| crystal | symmetry | case | functional | remark | result | experimental value |
|---|---|---|---|---|---|---|
| K₂ThCu₂S₄ | C2/m, #12 | at a pressure of 4.5 GPa | HISS | - | frequency of the lowest Γ-point optical mode (negative values denote imaginary frequencies) 82.05 cm-1 | - |
| CsBiCdI6 | P312 | - | r2SCAN+rVV10 | - | principal component of the electric field gradient at the cesium site -4.03 ×10²¹ V/m²; cesium electric field gradient (EFG) asymmetry parameter 0.00; Cs NQCC (absolute value) 0.334 MHz; max. NQR freq. (Cs) 0.072 MHz; principal component of the electric field gradient at the bismuth site -0.85 ×10²¹ V/m²; bismuth electric field gradient (EFG) asymmetry parameter 0.00 | - |
| Fe5Pd | Cmmm | - | r²SCAN | - | incompressibility 176 GPa | - |
| ordered Sc₂Sn₀.₅Ge₀.₅O₂ | Cmmm, #65 | - | r²SCAN | - | atomic volume 17 A^3/atom | - |
| Cs2HgU2Te6 | C2/m | - | r2SCAN+rVV10 | - | formation energy relative to the convex hull 87 meV atom⁻¹; crystal binding energy relative to isolated atoms 3.58 eV per atom; theoretical density 5.98 g cm⁻³; E_form (SOC) -0.925 eV per atom | - |
| NdP₃O₉·3H₂O | P6̄, #174 | - | r²SCAN | - | frequency of the strongest IR mode 1024 cm-1; intensity of the strongest IR band 3380 km/mol; total infrared absorption intensity 15108 km/mol; highest polar LO phonon frequency 3755 cm-1 | - |
| In0.9375Ga0.0625As/In0.8125Ga0.1875As on InAs(001) | - | - | HSE06+SOC | - | conduction band offset ΔE_c (positive if lower in the first layer) 0.027 eV; valence band offset ΔE_v (positive if lower in the second layer) -0.042 eV; calculated energy gap of the first layer 0.277 eV; calculated energy gap of the second layer 0.262 eV | - |
| RbHS | Cmcm, #63 | (100)-oriented surface, 4.9 Å thin film | GGA-PBEsol | - | surface ionization energy 4.5 eV | - |
| Sn₅O₆ | P2₁/c, #14 | - | r2SCAN+rVV10 | - | elastic stiffness C11 38.2 GPa; elastic stiffness C12 11.1 GPa; elastic stiffness C13 10.7 GPa; elastic stiffness C22 77.6 GPa; elastic stiffness C23 44.1 GPa; elastic stiffness C33 118 GPa | - |
| Nb₂CS MAX phase | - | - | r²SCAN | metallic, and in good metals electrons carry most of the heat | Wiedemann–Franz estimate of κ_e at T = 300 K 16 W/(m K); bulk-to-shear modulus ratio 2.00; longitudinal elastic wave velocity (v_l) 6.88 km s⁻¹; sound velocity v_T (shear mode) 3.77 km s⁻¹; average sound speed v_avg 4.20 km s⁻¹; T_Debye 521 K; amorphous limit of the lattice thermal conductivity 1.4 W/(m K) | - |
| NaFeF3 | Cmcm | - | r2SCAN+U | - | shear modulus G 27.1 GPa; Young's modulus of elasticity 71.9 GPa; ν 0.32; theoretical density 3.85 g cm⁻³; hydrostatic bulk modulus 67.6 GPa; A^U 0.75 | - |
| SrCaCuGe2Si | Fmmm | - | r²SCAN | - | real part of the relative permittivity at 633 nm 16; absorptive part ε_2 of the complex permittivity for 633 nm light 16 | - |
| Sc₃CoAl₃Ge₂ | P6̄2m, #189 | - | r²SCAN | - | unscreened free-carrier plasma energy ħω_p 2.85 eV; minimum unscreened plasma energy over polarizations 2.73 eV; energy of the lowest-lying plasmon 16.27 eV; solar-weighted absorptance of an optically thick sample 50 %; visible light transmission (VLT) through a 10 nm film 21 %; hyperbolic bandwidth 0.00 eV | - |
| SrNb₂O₃(PO₄)₂ | R3̄m, #166 | - | r²SCAN | - | formation energy relative to the convex hull 32 meV atom⁻¹; crystal binding energy relative to isolated atoms 6.11 eV per atom; theoretical density 3.81 g cm⁻³ | - |
| Zr3AlB4 | Pmmm | - | r²SCAN | - | unscreened free-carrier plasma energy ħω_p 3.58 eV; minimum unscreened plasma energy over polarizations 3.11 eV; energy of the lowest-lying plasmon 19.32 eV; solar-weighted absorptance of an optically thick sample 47 %; visible light transmission (VLT) through a 10 nm film 22 %; hyperbolic bandwidth 0.00 eV | - |
| Sr₂Cu₃SnGe₄ | P4̄m2, #115 | - | r²SCAN | - | wavelength of the reflectance dip 540 nm; dip reflectance 49 % | - |
| TiPt6Zn | P4/mmm | - | SevenNet-l3i5 (machine-learned potential) | - | atomic volume 15 A^3/atom | - |
| TiVS₃ | P2₁/m, #11 | - | r²SCAN | - | site magnetic moment (max.) 1.60 μB; saturation magnetization 0.00 T; magnitude of the spin polarisation P at the Fermi energy 0.00 %; energetic preference for ferromagnetism over the lowest-lying alternative ordering -14 meV per magnetic atom | - |
| TiF₄ | C2/c, #15 | - | r2SCAN+rVV10 | - | shear modulus G 12.4 GPa; Young's modulus of elasticity 30.8 GPa; ν 0.24; theoretical density 3.20 g cm⁻³; hydrostatic bulk modulus 18.5 GPa; A^U 2.0 | TiF4 (Pnma): density 2.798 g/cm³ (293.7 K) |
| Ba₂ThTcO₆ | Fm3̄m, #225 | - | r²SCAN | - | magnitude of the Tc spin magnetic moment with spin-orbit coupling 1.69 μB | - |
| chalcopyrite LiInTe₂ | - | - | r2SCAN+rVV10 | without LO-TO splitting | highest optical phonon frequency at Γ 331 cm-1 | - |
| Li4TeS | P4/mmm | - | r²SCAN | - | Te 5s orbital occupancy per atom 1.7; occupied Te 5s band centre relative to the VBM -9.83 eV; Te 5p orbital occupancy per atom 5.4; occupied Te 5p band centre relative to the VBM -1.31 eV; S 3p orbital occupancy per atom 5.4; occupied S 3p band centre relative to the VBM -2.01 eV | - |
| Mg₃V₂Si₄O₁₄ | C2/c, #15 | - | r2SCAN+U | - | saturation magnetization 0.18 T | - |
| TaW₅ | Cmmm, #65 | - | r²SCAN | - | atomic volume 16 A^3/atom | - |
| Ti6Sn2Sb | P-62m | - | r²SCAN | - | interband part of Im ε(ω) at a photon energy of 3 eV 13; interband part of Im ε(ω) at a photon energy of 5 eV 10 | - |
| Ni2SnAs | Pmmn | - | r²SCAN | - | wavelength of the reflectance dip 440 nm; dip reflectance 43 % | - |
| Ca3Ag5Ga6 | Immm | - | r²SCAN | - | interband part of Im ε(ω) at a photon energy of 3 eV 8.4; interband part of Im ε(ω) at a photon energy of 5 eV 4.9 | - |
| HfRhSn | P6̄2c, #190 | neutral O at an interstitial site, 36-atom supercell | SCAN | - | DOS within ~0.4 eV of E_F 0.287 states/eV per atom | - |
| BaBe₂P₂ | I4/mmm, #139 | - | MACE-MPA-0 (machine-learned potential) | - | Voigt–Reuss–Hill shear modulus 37.28 GPa; Young's modulus (Voigt–Reuss–Hill average) 94.65 GPa; elastic stiffness c11 152.1 GPa; elastic stiffness c12 17.20 GPa; elastic stiffness c13 42.28 GPa; elastic stiffness c33 109.3 GPa | - |
| Co₂TiSe₃ | P2₁/m, #11 | - | r2SCAN+rVV10 | - | layer thickness between outermost atomic planes 3.44 Å; monolayer strain on release from the crystal 0.0 %; d_interlayer (bulk) 6.27 Å; minimum interatomic separation between neighbouring layers 3.61 Å | - |
| Ni₅O₄(AsO₄)₂ | C2, #5 | - | r2SCAN+U | - | O 2p orbital occupancy per atom 5.0; occupied O 2p band centre relative to the VBM -3.78 eV | - |
| K₃Co₂H₉ | P6₃/mmc, #194 | - | r2SCAN+SOC | - | spin splitting of the valence band 0.00 meV; valence-band spin-splitting strength α_v 0.00 eV Å; energy separation of the spin-split conduction bands 0.00 meV; SOC-induced spin-splitting parameter α (conduction band) 0.00 eV Å | - |